## Na2Mg(CO3)2 (R-3)
r²SCAN results
isochoric specific heat at 298 K: 0.937 J/(g K)

## PZT 50/50 (P4mm, #99)
r²SCAN results
isochoric specific heat at 298 K: 0.315 J/(g K)

## copper(I) phosphate (P3̄m1, #164)
r²SCAN results
isochoric specific heat at 298 K: 0.526 J/(g K)

## Mg3BN3 (P63/m)
r²SCAN results
isochoric specific heat at 298 K: 0.902 J/(g K)

## Pr4Si3S12 (R3c)
r²SCAN results
isochoric specific heat at 298 K: 0.401 J/(g K)